Ni2AlO4 (space group Fd-3m, no. 227)
functional: DFT-r2SCAN
critical tensile strain εc at peak stress: 20 %
theoretical tensile strength σ_max in the cubic [001] direction: 21.4 GPa

ordered V3Sn0.5Si0.5 (space group Pm-3, no. 200)
functional: DFT-r2SCAN
critical tensile strain εc at peak stress: 20 %
theoretical tensile strength σ_max in the cubic [001] direction: 23.7 GPa